Calculated properties

1. CsSc6In7Te14 (R-3): r²SCAN+rVV10 cell volume (hexagonal axes) 2598 Å³, number of formula units Z 3
2. RhNi3Cu3Al (R3m): PET-OMat-S (machine-learned potential) cell volume (hexagonal axes, Z = 3) 286.5 Å³, volume per atom 11.94 Å³
3. Ba2ZnAs2 (Ibam): r2SCAN cell volume 614.6 Å³, number of formula units Z 4
4. InCu3O2 (R-3m): MACE-MPA-0 (machine-learned potential) (remark: doubtful: it relaxed to a cell whose proportions differ from the given one's by over 8%) cell volume (hexagonal axes, 18 atoms) 287.7 Å³
5. Hf4TiCrC2N4 (Amm2): PBEsol cell volume (Z = 2) 263.3 Å³, volume per atom 10.97 Å³
6. AuOH (Fddd): r²SCAN+rVV10 cell volume (Z = 16) 528.6 Å³
7. ZrCo2P2 (P-3m1): r2SCAN cell volume (Z = 1) 69.56 Å³
8. RbAu3S2 (P-3m1): HSE06 cell volume 184.1 Å³, number of atoms in the cell 6, volume per atom 30.68 Å³